DFT results

MgCd3S2Se2 (#160), (0001)-plane biaxial strain: +1%
functional: TPSSh
computed Eg^dir: 1.219 eV